According to PBEsol, Cu3P2 (P-4m2) has a volume of the unit cell (5 atoms) of 67.14 Å³.
According to PBEsol, PdV5 (Cmmm) has a unit cell volume of 157.9 Å³ and a number of formula units Z of 2.